First-principles data

Compound; Space group; Method; Plasma frequency [eV]; Rms Fermi velocity [×10⁵ m/s]; Resistivity times mean free path [×10⁻¹⁶ Ω m²]; Lowest plasma frequency [eV]; Highest plasma frequency [eV]; Resistivity times mean free path along best axis [×10⁻¹⁶ Ω m²]
potassium iridium vanadium oxide (KIrV2O8); C2/m; r2SCAN; 1.07; 2.07; 92.4; 0.11; 1.33; 59.2
Sr2MgPt3Zn4 intermetallic; P-4m2; r2SCAN; 4.16; 5.58; 16.9; 3.79; 4.33; 15.6
Hf3Si; I4/mmm; r2SCAN; 4.08; 4.90; 15.4; 3.45; 4.36; 14.0
Pd4AgAu intermetallic; P2/c; r2SCAN; 3.88; 2.68; 11.9; 3.63; 4.16; 10.3
cerium tantalum iridium silicide (Ce2TaIr4Si3); P-4m2; r2SCAN; 1.37; 1.20; 42.0; 0.72; 1.60; 32.3
actinium tin hydride (AcSnH); Cmcm; r2SCAN; 2.44; 5.06; 47.2; 1.54; 3.31; 28.8
PdCu2Zn6; P-62m; r2SCAN; 7.39; 9.86; 9.77; 6.39; 7.84; 9.38
Pd5Sn2; Ibam; r2SCAN; 4.89; 6.37; 13.8; 4.25; 5.68; 10.6
nickel sulfide (Ni3S); C2; r2SCAN; 2.46; 1.89; 17.6; 2.22; 2.68; 15.9
lanthanum rhodium palladium silicide (La2RhPd3Si4); P-4m2; r2SCAN; 3.82; 4.39; 15.4; 1.75; 4.51; 11.1
C2 P1 S1 V4; P-6m2; r2SCAN; 3.99; 3.55; 11.5; 3.87; 4.05; 11.0
Ni3Pd2Cu intermetallic; C2/m; r2SCAN; 5.44; 4.09; 9.22; 5.12; 5.70; 8.21
La2Rh3Au4 intermetallic; Fmmm; r2SCAN; 3.04; 3.52; 21.8; 2.80; 3.22; 20.5
Y3RhIr2In2Ge; Amm2; r2SCAN; 3.23; 3.61; 18.8; 2.50; 4.23; 11.3
yttrium titanium germanide (YTiGe); P4/nmm; r2SCAN; 2.81; 4.18; 26.9; 1.73; 3.22; 20.8
CaMg2AgAu4 intermetallic; R-3m; r2SCAN; 5.76; 8.82; 13.8; 4.68; 6.23; 12.0
V3Cr3As2; R32; r2SCAN; 4.04; 3.66; 11.2; 4.02; 4.08; 11.0
NbRh2 intermetallic; Cmmm; r2SCAN; 4.09; 4.14; 13.7; 3.56; 4.75; 9.76
Ca2Ir2InSn3 intermetallic; Cm; r2SCAN; 4.29; 6.35; 17.7; 3.58; 5.06; 13.2
scandium chromium carbide (Sc3CrC4); Immm; r2SCAN; 1.23; 3.07; 122; 1.09; 1.45; 103
Ca2Au2Ga3; C2/m; r2SCAN; 4.68; 6.43; 15.9; 3.93; 5.11; 14.0
Ba2AgAuBi2 intermetallic; P-6m2; r2SCAN+rVV10; 0.77; 5.06; 444; 0.39; 0.90; 342
hafnium zirconium indium nitride (Hf2Zr4In3N3); C2/c; r2SCAN; 3.42; 4.47; 19.9; 3.29; 3.49; 18.8
scandium ruthenium indium carbide (Sc2RuInC); P4/mmm; r2SCAN; 4.54; 5.04; 12.4; 4.29; 5.01; 10.1